HSE06 + spin-orbit coupling predicts that hole carriers in double perovskite Sr$_2$ScNbO$_6$ [P2$_1$/c] has a Seebeck coefficient at 300 K (doping 1e+18 per cm³) of 782 μV/K, a Seebeck coefficient at 300 K (doping 1e+19 per cm³) of 584 μV/K, a Seebeck coefficient at 300 K (doping 1e+20 per cm³) of 386 μV/K and a Seebeck coefficient at 300 K (doping 1e+21 per cm³) of 195 μV/K.
HSE06 + spin-orbit coupling predicts that electron transport in CdGa$_4$Sb$_4$Se [R3m] has a Seebeck coefficient at 300 K (doping 1e+18 per cm³) of -139 μV/K, a Seebeck coefficient at 300 K (doping 1e+19 per cm³) of -62 μV/K and a Seebeck coefficient at 300 K (doping 1e+20 per cm³) of -70 μV/K.